First-principles data

Q: What does r²SCAN+rVV10 give for MgI2 on SiH?
A: The adhesion energy is 7.02 meV/Å^2, the vdW gap width is 2.92 Å and the interface dipole barrier is -0.0344 eV.

Task: estimate the r²SCAN+rVV10 result for the SnS/PbBi2Te4 vdW heterojunction (remark: unreliable, as it has next to no gap).
Answer: adhesion energy 17.83 meV/Å^2 and vdW gap width 3.376 Å

Task: estimate the r²SCAN+rVV10 result for Bi2Te3 on WSe2.
Answer: adhesion energy 15.2 meV/Å^2, vdW gap width 3.60 Å and interface dipole barrier 0.0380 eV

Task: estimate the r²SCAN+rVV10 result for the GeS/SnSb2Te4 vdW heterojunction.
Answer: adhesion energy 17.71 meV/Å^2, vdW gap width 3.359 Å and interface dipole barrier 0.043 eV

Q: What does r²SCAN+rVV10 give for MoSeS on SbI3?
A: The adhesion energy is 12.6 meV/Å^2, the vdW gap width is 3.56 Å and the interface dipole barrier is 0.0863 eV.

Task: estimate the r²SCAN+rVV10 result for the GaSe/GeBi2Te4 vdW heterojunction.
Answer: adhesion energy 12.98 meV/Å^2 and vdW gap width 3.663 Å

Q: What does r²SCAN+rVV10 give for the PtSeTe/HfNCl vdW heterojunction?
A: The adhesion energy is 12.7 meV/Å^2, the vdW gap width is 3.68 Å and the interface dipole barrier is 0.0999 eV.

Task: estimate the r²SCAN+rVV10 result for the Sb2Te3/GeI2 vdW heterojunction.
Answer: adhesion energy 11.90 meV/Å^2, vdW gap width 3.717 Å and interface dipole barrier 0.064 eV

Task: estimate the r²SCAN+rVV10 result for the ZrSeS/SnS2 vdW heterojunction.
Answer: adhesion energy 12.89 meV/Å^2, vdW gap width 3.321 Å and interface dipole barrier 0.045 eV